DFT results

## Hf₂Rh₂Sn [P4/mbm]
r²SCAN results
field gradient Vzz (Hf): 25.2 ×10²¹ V/m²
field gradient's asymmetry (Hf): 0.50
quadrupole coupling size (Hf): 2055 MHz
highest NQR line (Hf): 429 MHz
field gradient Vzz (Rh): 8.18 ×10²¹ V/m²
field gradient's asymmetry (Rh): 0.99

## Li3Cu3Ta2S8 [I222]
r²SCAN results
field gradient Vzz (Ta): 10.2 ×10²¹ V/m²
field gradient's asymmetry (Ta): 0.84
quadrupole coupling size (Ta): 782 MHz
highest NQR line (Ta): 155 MHz

## Cs₂RbPuCl₆ [P2₁/c]
r2SCAN+U results
field gradient Vzz (Cs): -2.75 ×10²¹ V/m²
field gradient's asymmetry (Cs): 0.22
quadrupole coupling size (Cs): 0.228 MHz
highest NQR line (Cs): 0.049 MHz
field gradient Vzz (Rb): 0.95 ×10²¹ V/m²
field gradient's asymmetry (Rb): 0.20

## La₅GaSe₈ [I4̄]
r2SCAN+rVV10 results
field gradient Vzz (Ga): 2.48 ×10²¹ V/m²
field gradient's asymmetry (Ga): 0.00
quadrupole coupling size (Ga): 10.3 MHz
highest NQR line (Ga): 5.14 MHz

## PbVWO6 [C2]
r2SCAN+U results
field gradient Vzz (W): -17.0 ×10²¹ V/m²
field gradient's asymmetry (W): 0.43

## NH₄PbCl₃ [R3]
r²SCAN results
field gradient Vzz (N): 0.20 ×10²¹ V/m²
field gradient's asymmetry (N): 0.00
quadrupole coupling size (N): 0.101 MHz
highest NQR line (N): 0.076 MHz
field gradient Vzz (Pb): -5.19 ×10²¹ V/m²
field gradient's asymmetry (Pb): 0.00

## Y₆Sb₃PSe₂ [C2/m]
r2SCAN+rVV10 results
field gradient Vzz (P): -0.81 ×10²¹ V/m²
field gradient's asymmetry (P): 0.14
field gradient Vzz (Se): -3.10 ×10²¹ V/m²
field gradient's asymmetry (Se): 0.04

## Ti2PdAl3 [P63/mmc]
r²SCAN results
field gradient Vzz (Ti): -1.03 ×10²¹ V/m²
field gradient's asymmetry (Ti): 0.00
quadrupole coupling size (Ti): 6.15 MHz
highest NQR line (Ti): 1.32 MHz
field gradient Vzz (Pd): 3.18 ×10²¹ V/m²
field gradient's asymmetry (Pd): 0.00

## La₄NiCu₃ [Pm]
r²SCAN results
field gradient Vzz (Ni): -5.00 ×10²¹ V/m²
field gradient's asymmetry (Ni): 0.23
quadrupole coupling size (Ni): 19.6 MHz
highest NQR line (Ni): 9.87 MHz

## CsEr2Cu3S5 [Cmcm]
r²SCAN results
field gradient Vzz (Cs): 10.1 ×10²¹ V/m²
field gradient's asymmetry (Cs): 0.57
quadrupole coupling size (Cs): 0.839 MHz
highest NQR line (Cs): 0.174 MHz

## C₈H₄Cl₂CuN₂S₄ [C2/m]
r2SCAN+rVV10 results
field gradient Vzz (Cu): -7.56 ×10²¹ V/m²
field gradient's asymmetry (Cu): 0.52
quadrupole coupling size (Cu): 40.2 MHz
highest NQR line (Cu): 21.0 MHz
field gradient Vzz (N): -5.62 ×10²¹ V/m²
field gradient's asymmetry (N): 0.16

## YRhCu [Cmcm]
r²SCAN results
field gradient Vzz (Y): 4.61 ×10²¹ V/m²
field gradient's asymmetry (Y): 0.85
field gradient Vzz (Rh): 9.96 ×10²¹ V/m²
field gradient's asymmetry (Rh): 0.39
field gradient Vzz (Cu): 5.45 ×10²¹ V/m²
field gradient's asymmetry (Cu): 0.08

## KBi₄S₆ [Cmcm]
r2SCAN+rVV10 results
field gradient Vzz (K): 1.33 ×10²¹ V/m²
field gradient's asymmetry (K): 0.49
quadrupole coupling size (K): 1.94 MHz
highest NQR line (K): 1.01 MHz

## Ca₂ScAlO [P4/mmm]
r²SCAN results
field gradient Vzz (Ca): -1.71 ×10²¹ V/m²
field gradient's asymmetry (Ca): 0.64
quadrupole coupling size (Ca): 1.69 MHz
highest NQR line (Ca): 0.347 MHz
field gradient Vzz (Sc): -2.83 ×10²¹ V/m²
field gradient's asymmetry (Sc): 0.00

## Nb₂V₄W₃ [P3̄m1]
r²SCAN results
field gradient Vzz (Nb): -0.42 ×10²¹ V/m²
field gradient's asymmetry (Nb): 0.00
quadrupole coupling size (Nb): 3.22 MHz
highest NQR line (Nb): 0.536 MHz

## Th4Si2AsSe [I4/mmm]
r2SCAN+rVV10 results
field gradient Vzz (Se): -0.77 ×10²¹ V/m²
field gradient's asymmetry (Se): 0.00

## Rb₃AgPu₂Se₆ [C2/m]
r2SCAN+rVV10 results
field gradient Vzz (Ag): 2.06 ×10²¹ V/m²
field gradient's asymmetry (Ag): 0.03

## Tl₂InPaCl₈ [P2/m]
r2SCAN+rVV10 results
field gradient Vzz (Pa): 28.1 ×10²¹ V/m²
field gradient's asymmetry (Pa): 0.26

## ZnIr₂S₄ [Fd3̄m]
r²SCAN results
field gradient Vzz (Zn): 0.00 ×10²¹ V/m²
field gradient Vzz (S): 0.59 ×10²¹ V/m²
field gradient's asymmetry (S): 0.00
quadrupole coupling size (S): 0.998 MHz
highest NQR line (S): 0.499 MHz

## FrBiSe₂ [R3̄m]
r2SCAN+rVV10 results
field gradient Vzz (Fr): -34.3 ×10²¹ V/m²
field gradient's asymmetry (Fr): 0.00
field gradient Vzz (Bi): 1.58 ×10²¹ V/m²
field gradient's asymmetry (Bi): 0.00
quadrupole coupling size (Bi): 16.2 MHz
highest NQR line (Bi): 2.69 MHz

## KLiNpBr₅ [C2/c]
r2SCAN+U results
field gradient Vzz (K): 1.91 ×10²¹ V/m²
field gradient's asymmetry (K): 0.32
quadrupole coupling size (K): 2.78 MHz
highest NQR line (K): 1.41 MHz
field gradient Vzz (Li): 0.023 ×10²¹ V/m²
field gradient's asymmetry (Li): 0.30

## Rb₂ZrI₄Br₂ [I4/mmm]
r2SCAN+rVV10 results
field gradient Vzz (Br): 9.28 ×10²¹ V/m²
field gradient's asymmetry (Br): 0.00
quadrupole coupling size (Br): 69.3 MHz
highest NQR line (Br): 34.6 MHz

## C₆H₁₆Cu₂F₄N₂O₆P₂ [P2₁/c]
r2SCAN+rVV10 results
field gradient Vzz (N): 2.48 ×10²¹ V/m²
field gradient's asymmetry (N): 0.13
quadrupole coupling size (N): 1.23 MHz
highest NQR line (N): 0.960 MHz
field gradient Vzz (Cu): -15.2 ×10²¹ V/m²
field gradient's asymmetry (Cu): 0.01

## Ba₃Ga₂Si₃ [Cmcm]
r²SCAN results
field gradient Vzz (Ga): 2.19 ×10²¹ V/m²
field gradient's asymmetry (Ga): 0.93
quadrupole coupling size (Ga): 9.07 MHz
highest NQR line (Ga): 5.14 MHz